CsHgF5 [Imma, orthorhombic]
functional: r2SCAN
cell volume: 580.2 Å³
number of formula units Z: 4

PrNiB4 [I4/mmm, tetragonal]
functional: PBE
volume of the unit cell: 514.6 Å³
number of formula units Z: 8

ordered LaHf0.5Zr0.5Ge [C2/m, monoclinic]
functional: r2SCAN+SOC
unit cell volume (12 atoms): 303.9 Å³

Sc2ZrTi2C4 [C2/m]
functional: r2SCAN
unit cell volume (Z = 2): 237.4 Å³
volume per atom: 13.19 Å³

In2GaBBi2Sb2 [Pmm2, orthorhombic]
functional: LDA
unit-cell volume: 232.3 Å³
number of atoms in the cell: 8
volume per atom: 29.04 Å³

ReAlSi [I4mm]
functional: r2SCAN+rVV10
volume of the conventional unit cell (6 atoms): 80.40 Å³

Ba2SrZr2O7 [Cmc2_1, orthorhombic]
functional: r2SCAN
unit cell volume (48 atoms): 754.6 Å³

half-Heusler ZrCoBi
functional: PBEsol
volume of the conventional unit cell: 231.5 Å³
number of formula units Z: 4

rhombohedral potassium niobium oxide
functional: r2SCAN
unit cell volume (hexagonal axes): 195.2 Å³
number of atoms in the cell: 15
volume per atom: 13.01 Å³

Cs3Cu2I5 [Pnma, orthorhombic]
functional: vdW-DF3-opt2
unit cell volume: 1637 Å³
number of atoms in the cell: 40

Hg3STe2 [Cmc2_1, orthorhombic]
functional: PET-OMat-S+D3(BJ) (machine-learned potential)
unit cell volume: 762.7 Å³
number of formula units Z: 4

Ge7C [Amm2, orthorhombic]
functional: r2SCAN
unit cell volume: 319.8 Å³
number of atoms in the cell: 16
volume per atom: 19.99 Å³

TmNiC2 [Amm2, orthorhombic]
functional: r2SCAN
cell volume (8 atoms): 92.48 Å³

AuReO4 [I4_1/a, tetragonal]
functional: SevenNet-l3i5 (machine-learned potential)
unit cell volume (24 atoms): 365.8 Å³
volume per atom: 15.24 Å³

yttrium tritelluride [Cmcm, orthorhombic]
functional: PBE+D3
cell volume V: 463.2 Å³
number of atoms in the cell: 16

Lu2MoO6 [C2/c, monoclinic]
functional: r2SCAN
unit-cell volume: 877.0 Å³
number of formula units Z: 8